DFT results

Ti₄GeSi (P4/mcc) was studied in r2SCAN, where its ħω_p equals 3.06 eV, its √⟨v_F²⟩ equals 3.53 ×10⁵ m/s, its figure of merit ρ_0λ equals 20.0 ×10⁻¹⁶ Ω m², its min. plasma freq. equals 2.50 eV, its largest principal value of ω_p equals 3.95 eV and its product of resistivity and electron mean free path along the most favourable axis equals 12.5 ×10⁻¹⁶ Ω m².
Fm-3m Ag(111) on P63/mmc Ti2GaN(0001) was studied in r2SCAN+rVV10, where its work of separation (WoS) equals 3.67 J m-2, its shortest nearest-neighbour distance across the interface equals 2.86 Å and its Φ(Ag) − Φ(Ti₂GaN) equals -0.497 eV.
Within r2SCAN, SmCoGe (Pnma) is found to have a number of electrons in occupied 5d states per Sm atom of 2.4, a band center ε_5d − E_F of occupied Sm states of -2.32 eV, a number of electrons in occupied 3d states per Co atom of 7.8, a band center ε_3d − E_F of occupied Co states of -2.03 eV, a number of electrons in occupied 4s states per Ge atom of 1.4 and a band center ε_4s − E_F of occupied Ge states of -8.89 eV.
Ca₅Sn₂As₆ (Pbam) was studied in r2SCAN+rVV10, where its ΔE_hull equals 11 meV atom⁻¹, its cohesive energy equals 3.84 eV per atom, its volumetric mass density equals 4.44 g/cm³ and its formation energy E_f calculated with spin–orbit coupling (SOC) equals -1.044 eV per atom.
Within r2SCAN, Li₂CePrO₂Te₂ (P4mm) (remark: 4f levels left out) is found to have a ΔE_hull of 8 meV atom⁻¹, a volumetric mass density of 5.69 g/cm³ and a net magnetic moment excluding Pr 4f moments of 0.00 μB per formula unit.
Ba3CaLa2N4 (Pm) (at 4.5 GPa) was studied in r2SCAN, where its longest center-to-vertex distance in the La coordination polyhedron equals 2.659 Å and its relative volume change equals -11.56 %.
CoAuTe₄ (P2/m) was studied in r2SCAN+rVV10, where its compression modulus equals 41 GPa.
Li₂MgGe₃ (Cmcm) was studied in r2SCAN+rVV10, where its net magnetization equals 0.00 Bohr magnetons per atom.
Within r2SCAN+rVV10, Sn₃As₂ (R3̄m) (treated as non-magnetic) is found to have a volumetric mass density of 6.66 g/cm³, a cohesive energy of 3.37 eV per atom and an electronic density of states at the Fermi level N(E_F) of 0.288 per eV per atom.
Ca₅Se₄S (Immm) was studied in derived from diffusion Monte Carlo on cohesion (with LDA's fixed nodes) and from the RPA on formation and cohesion (on r2SCAN's orbitals), where its amount by which the random phase approximation underestimates the cohesive energy equals 0.23 eV per atom.
C₁₇H₁₁NO₄ (P1̄) was studied in r2SCAN+rVV10, where its mean atomic volume equals 9.2 Å3/atom.
AgCuCdSiS₄ (I4̄) was studied in r2SCAN + SOC (remark: The undoped crystal's own electrons and holes change the coefficient by 10 μV/K or more up to 10¹⁸ per cm³ at 900 K, and the second set's often at heavier doping and lower temperature too. Those values hang on the gap, and on giving electrons and holes the same relaxation time. r2SCAN usually makes a gap too narrow. HSE06 gives these bands a gap of 2.10 eV), where its intrinsic σ/τ at 900 K equals 0.0045 ×10¹⁸ per Ω m s.
Within B1WC, ZnAl₂S₄ (P3̄m1) is found to have a computed band-gap energy of 1.73 eV. Measurements on ZnAl2S4 (layered hexagonal) find a band gap of 4.36 eV.
K₃In₂I₅ (C2/m) was studied in r2SCAN + SOC, where its spin-splitting energy ΔE (VB) equals 0.00 meV, its α (VB spin splitting) equals 0.00 eV Å, its SOC-induced conduction-band spin splitting equals 0.00 meV and its coefficient α of the linear-in-k spin splitting in the conduction band equals 0.00 eV Å.
Within HSE06, a substitutionally disordered alloy of AgGaS₁.₅Te₀.₅ (I4̄2d) is found to have a computed band-gap energy of 1.46 eV.
RbSb(CO3)2 (C2/c) was studied in r2SCAN, where its NN C–O separation equals 1.23 Å, its NN Sb–O separation equals 2.13 Å and its NN Rb–O separation equals 2.89 Å.